Simulation summary

trigonal Ag1 F6 K1 Zr1 (space group P312, no. 149); r2SCAN; hull distance 58 meV/atom; cohesive energy 4.82 eV/atom; ρ_calc 3.53 g/cm3